Compound & Space group & Case & Theory & Frequency below which phonons contribute 50% of κ$_{L}$ [cm⁻¹] & Frequency below which phonons contribute 90% of κ$_{L}$ [cm⁻¹] \\
\hline
AgCuVO$_{4}$ & No. 82 & at 300 K & r²SCAN & 53 & 228 \\
BaAu$_{2}$GeS$_{4}$ & No. 20 & at 600 K & r²SCAN & 28 & 71 \\
Co2InSnO6 & R3 & at 300 K & r²SCAN+U & 64 & 129 \\
V(SO$_{4}$)$_{2}$ & No. 12 & at 300 K & r²SCAN+U+rVV10 & 71 & 340 \\
Cd$_{2}$As$_{3}$I & No. 15 & at 600 K & r²SCAN+rVV10 & 25 & 99 \\
Ca$_{2}$Zr$_{3}$O$_{8}$ & No. 12 & at 300 K & r²SCAN & 67 & 186 \\
Mg$_{4}$B$_{6}$O$_{12}$S & No. 217 & at 300 K & r²SCAN & 85 & 268 \\
CaNi(CO$_{3}$)$_{2}$ & No. 148 & at 600 K & r²SCAN+U & 79 & 211 \\